{"formula": "BaLa2Fe intermetallic", "sg": "No. 160", "xc": "HISS", "unit cell volume (hexagonal axes) [Å³]": 446.9, "number of atoms in the cell": 12}
{"formula": "YZrRhCu intermetallic", "sg": "No. 216", "xc": "DFT-r2SCAN", "cell volume [Å³]": 301.8, "number of formula units Z": 4}
{"formula": "Ca2Ir2Al intermetallic", "sg": "No. 71", "xc": "DFT-r2SCAN", "volume of the conventional unit cell (Z = 2) [Å³]": 204.2}
{"formula": "ScTiMn4", "sg": "F-43m", "xc": "MS1", "remark": "doubtful", "cell volume V (24 atoms) [Å³]": 323.0}
{"formula": "Sc4FeAl3", "sg": "P4/mmm", "xc": "SevenNet-0 (machine-learned potential)", "volume of the conventional unit cell [Å³]": 148.8, "number of formula units Z": 1}
{"formula": "cobalt bismuth sulfide CoBiS", "sg": "No. 31", "xc": "DFT-PBEsol", "unit cell volume (6 atoms) [Å³]": 105.7}
{"formula": "Ag2HgBr2I2", "sg": "No. 1", "xc": "r²SCAN-L", "unit cell volume (Z = 1) [Å³]": 246.9}
{"formula": "ZrSiSe4", "sg": "No. 65", "xc": "SevenNet-l3i5 (machine-learned potential)", "conventional cell volume [Å³]": 290.6, "number of atoms in the cell": 12}
{"formula": "FePt2Co6 intermetallic", "sg": "No. 12", "xc": "MACE-MPA-0 (machine-learned potential)", "unit cell volume [Å³]": 221.6, "number of atoms in the cell": 18}
{"formula": "NiGe2Se4", "sg": "No. 10", "xc": "r²SCAN+rVV10", "unit-cell volume [Å³]": 167.2, "number of atoms in the cell": 7}
{"formula": "Cu7Sn3 intermetallic", "sg": "No. 12", "xc": "DFT-r2SCAN", "unit cell volume (20 atoms) [Å³]": 297.4, "volume per atom [Å³]": 14.87}
{"formula": "ZrSn2S6", "sg": "R-3", "xc": "rVV10", "volume of the unit cell (hexagonal axes, Z = 3) [Å³]": 641.5}
{"formula": "ScZrTiNbC4", "sg": "No. 74", "xc": "DFT-PBEsol", "unit-cell volume [Å³]": 364.5, "number of formula units Z": 4, "volume per atom [Å³]": 11.39}
{"formula": "TiMo2CN2", "sg": "No. 187", "xc": "DFT-PBE", "unit-cell volume (Z = 1) [Å³]": 60.57}
{"formula": "calcium hydroxide chloride (Ca(OH)Cl)", "sg": "No. 186", "xc": "r²SCAN+rVV10", "cell volume V [Å³]": 124.7, "number of atoms in the cell": 8, "volume per atom [Å³]": 15.59}
{"formula": "SnSi3C2Ge2", "sg": "No. 25", "xc": "SOGGA", "unit cell volume [Å³]": 129.0, "number of formula units Z": 1}
{"formula": "AgPd5Cd2", "sg": "I4/mmm", "xc": "DFT-PBEsol", "volume of the conventional unit cell [Å³]": 251.9, "number of atoms in the cell": 16}
{"formula": "Sn2PtS4Se2", "sg": "No. 12", "xc": "PBE+D3(BJ)", "unit cell volume (18 atoms) [Å³]": 397.6}
{"formula": "platinum nickel germanide Pt2NiGe3", "sg": "No. 160", "xc": "DFT-r2SCAN", "unit-cell volume (hexagonal axes, Z = 3) [Å³]": 304.6}
{"formula": "HgSiAsH", "sg": "No. 156", "xc": "r²SCAN+rVV10", "volume of the conventional unit cell (Z = 1) [Å³]": 89.94}
{"formula": "sodium iridium sulfide NaIrS2", "sg": "No. 160", "xc": "DFT-PBEsol", "unit cell volume (hexagonal axes) [Å³]": 215.3, "number of formula units Z": 3}
{"formula": "ordered Sn0.75Ge0.25", "sg": "No. 9", "xc": "DFT-PBEsol", "unit cell volume (48 atoms) [Å³]": 1515}
{"formula": "KPb2Cl5", "sg": "P21/c", "xc": "B3LYP", "unit-cell volume (32 atoms) [Å³]": 1068}
{"formula": "TiO2", "sg": "P6222", "xc": "SevenNet-l3i5+D3(BJ) (machine-learned potential)", "volume of the conventional unit cell (Z = 3) [Å³]": 178.9, "volume per atom [Å³]": 19.88}